## monoclinic Ba2CeThS6 in P21/c
r2SCAN+rVV10 results
convex hull distance ΔE_hull: 37 meV/atom
cohesive energy: 5.67 eV/atom
volumetric mass density: 4.82 g/cc
formation energy E_f calculated with spin–orbit coupling (SOC): -2.307 eV/atom

## ZrRuB in Pmma, (201) surface
r²SCAN results
vacuum work function: 4.11 eV

## monoclinic InB3O6 in C2
r²SCAN results
44 component of the elastic stiffness tensor in Voigt notation: 6.3 GPa
55 component of the elastic stiffness tensor in Voigt notation: 12.4 GPa
66 component of the elastic stiffness tensor in Voigt notation: 74.5 GPa
15 component of the elastic stiffness tensor in Voigt notation: -13.4 GPa
25 component of the elastic stiffness tensor in Voigt notation: -13.5 GPa
35 component of the elastic stiffness tensor in Voigt notation: -25.2 GPa

## C4H8N2O2S in P-1
r2SCAN+D4 results
remark: doubtful
harmonic average of the effective mass of holes over crystal directions: 3.913 m0